Calculated properties

Task: estimate the r²SCAN+rVV10 with HSE06 band edges result for Pd(111) bonded to BiOCl(001) (matlockite structure).
Answer: Schottky barrier Φ_n 0.24 eV